Computed values

HSE06+D3(BJ) predicts that orthorhombic Bi2Te3 (Pnma, no. 62) has a unit cell volume (Z = 4) of 636.6 Å³.